Task: estimate the r2SCAN+DMFT at 600 K with a fixed double counting, paramagnetic, with an assumed rate for phonons result for Mn2GeN3 (space group Cmc2_1) (double counting: fixed, bands: r2scan, kelvin: 600).
Answer: ρ_DMFT(600 K) 406 micro-ohm cm and Seebeck coefficient S at T = 600 K from dynamical mean-field theory 18 μV/K